Simulation summary

Task: estimate the vdW-DF3-opt2 result for Ti4Pt4In2BiSb (I-4).
Answer: unit cell volume (Z = 2) 482.9 Å³ and volume per atom 20.12 Å³

Task: estimate the DFT-r2SCAN result for Mg2Co2Ga3 (C2/m).
Answer: volume of the conventional unit cell 212.2 Å³ and number of formula units Z 2

Task: estimate the DFT-PBEsol result for GeSi3O8 (P3m1).
Answer: cell volume V 220.2 Å³ and number of formula units Z 1

Task: estimate the DFT-HSE06 result for PdNb2 (Fmmm).
Answer: unit cell volume (12 atoms) 199.2 Å³

Task: estimate the PET-OMat-S (machine-learned potential) result for AuPTe (Cm) (remark: doubtful: it relaxed to a cell whose proportions differ from the given one's by over 8%).
Answer: unit cell volume 147.0 Å³ and number of atoms in the cell 6

Q: What does SevenNet-0 (machine-learned potential) give for Ni2GeSi (Pmn2_1)?
A: The unit cell volume is 103.2 Å³, the number of formula units Z is 2 and the volume per atom is 12.90 Å³.

Task: estimate the DFT-PBEsol result for AlAg5 (P-62m).
Answer: volume of the conventional unit cell 98.08 Å³ and number of formula units Z 1

Q: What does DFT-PBE give for SnGeO4 (Cmmm)?
A: The volume of the conventional unit cell is 133.9 Å³ and the number of formula units Z is 2.

Q: What does DFT-HSE06 give for In2Pt2Sr (I4/mmm)?
A: The unit cell volume is 232.5 Å³ and the number of formula units Z is 2.

Q: What does DFT-r2SCAN give for Cu6P2Se (I4/mmm)?
A: The conventional cell volume is 258.5 Å³ and the number of atoms in the cell is 18.

Task: estimate the BEEF-vdW result for hexagonal Co2Ge (P6_3/mmc).
Answer: cell volume V 69.80 Å³ and number of atoms in the cell 6

Q: What does r2SCAN+SOC give for MoNbSi2C4 (P3m1)?
A: The unit-cell volume (8 atoms) is 95.84 Å³ and the volume per atom is 11.98 Å³.

Task: estimate the DFT-PBEsol result for Co5SiB2 (I4/mcm).
Answer: unit-cell volume (Z = 4) 289.3 Å³ and volume per atom 9.040 Å³

Q: What does HSEsol+SOC give for Ag3Cu (P63/mmc)?
A: The unit cell volume is 125.2 Å³ and the number of formula units Z is 2.

Q: What does r2SCAN+D3 give for Mo3SeF24 (Fm-3m)?
A: The volume of the unit cell is 1999 Å³ and the number of atoms in the cell is 112.

Q: What does DFT-PBEsol give for Al8N2P4SbAs (Amm2)?
A: The unit-cell volume is 587.7 Å³ and the number of atoms in the cell is 32.

Task: estimate the DFT-r2SCAN result for NbTa2HfC4 (P2/m).
Answer: unit-cell volume 91.52 Å³, number of formula units Z 1 and volume per atom 11.44 Å³

Q: What does PET-MAD-S 1.6 (machine-learned potential) give for Ga5N2Sb3 (R3m)?
A: The volume of the unit cell (hexagonal axes, Z = 3) is 641.2 Å³.

Task: estimate the PET-OMat-S (machine-learned potential) result for AuPd2Sc3Mg3 (P-62m).
Answer: unit cell volume (9 atoms) 178.6 Å³ and volume per atom 19.84 Å³

Q: What does DFT-r2SCAN give for Zn2Pd5Mn (I4/mmm)?
A: The unit cell volume (Z = 2) is 230.9 Å³.

Task: estimate the r2SCAN+rVV10 result for Bi3W (P3m1).
Answer: conventional cell volume 2448 Å³ and number of atoms in the cell 80

Task: estimate the DFT-r2SCAN result for Al5MgSc2 (Amm2).
Answer: unit cell volume 285.6 Å³, number of atoms in the cell 16 and volume per atom 17.85 Å³

Q: What does DFT-r2SCAN give for Ga2In3Al3P6As2 (P1)?
A: The unit cell volume is 366.5 Å³, the number of formula units Z is 1 and the volume per atom is 22.91 Å³.

Q: What does SevenNet-0 (machine-learned potential) give for Ni5PtFeMn (Pmmm)?
A: The cell volume is 94.78 Å³, the number of atoms in the cell is 8 and the volume per atom is 11.85 Å³.